Calculated properties

Task: estimate the r2SCAN with the coupling to phonons result for Pd₈AuGe₂ (C2/m).
Answer: Sommerfeld coefficient γ in r2SCAN 10.88 mJ/(mol K²)

Task: estimate the r2SCAN with the coupling to phonons result for NdTh₄As₅ (I4/m).
Answer: Sommerfeld coefficient γ in r2SCAN 16.70 mJ/(mol K²)

Task: estimate the r2SCAN with the coupling to phonons result for Pd6HgTe2 (I4mm).
Answer: Sommerfeld coefficient γ in r2SCAN 16.59 mJ/(mol K²)